DFT results

Compound; Space group; Theory; Remark; Result
Nb2CAs MAX phase; -; r²SCAN+rVV10; -; unit cell volume (Z = 2) 114.2 Å³
Ca6SnBiN2; Fm-3m; DFT-LDA; -; "volume of the unit cell (Z = 4) 884.8 Å³; volume per atom 22.12 Å³"
PrRe2; P63/mmc; r²SCAN; -; "conventional cell volume (12 atoms) 235.9 Å³; volume per atom 19.66 Å³"
TlAg16Al7B8Se32; P-4; r²SCANh; -; conventional cell volume (64 atoms) 1409 Å³
Sn2HfTe6; C2/m; r²SCAN+rVV10; -; unit-cell volume (Z = 2) 582.5 Å³
ZrTa2Ti3Sn3; Amm2; r²SCAN; -; "volume of the conventional unit cell 350.9 Å³; number of formula units Z 2"
BaPb3S4; Cmmm; PET-OMAD-S (machine-learned potential); -; "cell volume (16 atoms) 437.3 Å³; volume per atom 27.33 Å³"
germanium(II) sulfide (GeS); P63mc; optB86b-vdW; -; "unit cell volume (Z = 4) 172.2 Å³; volume per atom 21.53 Å³"
Cd2SeTe; R3m; optB88-vdW; -; "volume of the unit cell (hexagonal axes) 393.3 Å³; number of formula units Z 3; volume per atom 32.77 Å³"
In6TeS12; R-3; PET-OMat-S (machine-learned potential); doubtful: it relaxed to a cell whose proportions differ from the given one's by over 8%; "unit cell volume (hexagonal axes) 1467 Å³; number of atoms in the cell 57; volume per atom 25.73 Å³"
SnSSe; P63mc; r²SCAN+D3(BJ); -; unit cell volume (Z = 2) 148.2 Å³
ordered In0.8Ga0.2As0.2Sb0.8; Cm; MACE-MPA-0 (machine-learned potential); -; "cell volume V (20 atoms) 668.3 Å³; volume per atom 33.42 Å³"
RuB; P63/mmc; r²SCAN; -; "cell volume V (Z = 2) 40.55 Å³; volume per atom 10.14 Å³"
orthorhombic barium difluoride; Pnma; r²SCAN0; -; "volume of the conventional unit cell 212.3 Å³; number of atoms in the cell 12"
NaBe4Sb3; R-3m; SCAN+rVV10; -; "volume of the unit cell (hexagonal axes) 480.5 Å³; number of formula units Z 3"
NiV3S6; P-1; r²SCAN; -; "unit cell volume 167.1 Å³; number of formula units Z 1; volume per atom 16.71 Å³"
MoGeO2; R-3m; HSE12s; -; "cell volume V (hexagonal axes, Z = 3) 136.9 Å³; volume per atom 11.40 Å³"
K2BaSnTe4; I-42m; r²SCAN; -; volume of the unit cell (Z = 2) 610.7 Å³
CaAu4P2; R-3m; HSE; -; cell volume V (hexagonal axes, 21 atoms) 398.7 Å³
L11 NiCu; -; r²SCAN; -; conventional cell volume (hexagonal axes, Z = 3) 65.06 Å³
TaW3Mo2; P4/mmm; GGA-PBEsol; -; "cell volume 95.05 Å³; number of formula units Z 1"
alpha-SnSe; Pnma; MS2; -; conventional cell volume (8 atoms) 215.0 Å³
ZrGeSb; P4/nmm; r²SCAN+rVV10; -; "cell volume 126.0 Å³; number of atoms in the cell 6"
KTl2PdCl5; Imm2; r²SCAN+rVV10; -; "cell volume (18 atoms) 506.3 Å³; volume per atom 28.13 Å³"
La2MnP2F2; P-4m2; r²SCAN; -; "cell volume V (7 atoms) 135.8 Å³; volume per atom 19.40 Å³"
PbSi6C4Ge3; R3m; AM05; -; "conventional cell volume (hexagonal axes) 624.5 Å³; number of formula units Z 3; volume per atom 14.87 Å³"
Na3I2Cl; Immm; r²SCAN+rVV10; -; unit cell volume (12 atoms) 348.7 Å³
CoPd7Si2; I4/mmm; MACE-MPA-0 (machine-learned potential); -; volume of the unit cell (Z = 2) 304.3 Å³
Hf2VC; P63/mmc; HSE; -; "unit-cell volume 130.8 Å³; number of formula units Z 2"
SnV4O12; C2; r²SCAN+U; -; cell volume V (34 atoms) 501.5 Å³
CuS2TaO7; Cmcm; r²SCAN+D3(BJ); -; volume of the conventional unit cell (44 atoms) 565.2 Å³
Sr2AlBiO6; I4/m; vdW-DF-cx; -; volume of the conventional unit cell (20 atoms) 253.6 Å³